{"formula": "AlCu2Y5", "sg": "I4/mcm", "xc": "r2SCAN meta-GGA", "number of interstitial electrons per formula unit": 0.11}
{"formula": "Be12Fe", "sg": "I4/mmm", "xc": "r2SCAN meta-GGA", "number of interstitial electrons per formula unit": 13.72}
{"formula": "Ca6Ge2N", "sg": "Fm-3m", "xc": "r2SCAN meta-GGA", "number of interstitial electrons per formula unit": 0.52}
{"formula": "IrBa3N3", "sg": "P63/m", "xc": "r2SCAN meta-GGA", "number of interstitial electrons per formula unit": 0.13}
{"formula": "Ba6SbS4", "sg": "Cmcm", "xc": "r²SCAN+rVV10", "number of interstitial electrons per formula unit": 0.15}
{"formula": "La2Mg5Ag3", "sg": "Cmc21", "xc": "r2SCAN meta-GGA", "number of interstitial electrons per formula unit": 0.13}
{"formula": "Sc2Y3Ge3", "sg": "P63/mcm", "xc": "r2SCAN meta-GGA", "number of interstitial electrons per formula unit": 0.46}